Formula & Space group & System & Theory & Result & experiment \\
\hline
Ca₃Ge₂As₄ & P2₁/c, monoclinic & mobile electrons & HSE & highest power factor over relaxation time (300 K) 13 ×10¹⁰ W/(m K² s); highest power factor over relaxation time (600 K) 29 ×10¹⁰ W/(m K² s); highest power factor over relaxation time (900 K) 42 ×10¹⁰ W/(m K² s) & - \\
Zr₂CuAl₅ & Pbam, orthorhombic & - & r²SCAN & energy given off on taking up solid Mg 0.09 eV per Mg atom; mass that the first step takes up as Mg 9.6 % & - \\
SiO₂ & P2₁3, cubic & - & HSE & calculated band gap 7.58 eV & SiO2 (phase not stated): band gap 9.0 eV (indirect) \\
ordered ZrI₂.₅Br₀.₅ & Amm2, orthorhombic & - & r2SCAN+D3(BJ)-ATM & energy of formation -1.46 eV/atom & - \\
AgAu3Al4S2Te6 & P1 & - & EV93 & hole mass (harmonic mean over directions) 0.398 m_e & - \\
RhBiSe & P2₁3, cubic & at 10 GPa & DFT-LDA & calculated band gap 0.42 eV & - \\
Zn₃(AsO₄)₂ & P2₁/c, monoclinic & As self-interstitial (Asᵢ), at the chemical potential limit most favorable to the defect & r2SCAN with HSE06 band edges & formation energy with Fermi level at valence band top (charge +3) -4.90 eV; formation energy with Fermi level at valence band top (charge +1) 1.22 eV; formation energy with Fermi level at valence band top (charge 0) 5.55 eV & - \\
Cu₂CdSnSe₂S₂ & Fmm2, orthorhombic & - & r2SCAN + SOC & r2SCAN gap with the coupling 0.17 eV & - \\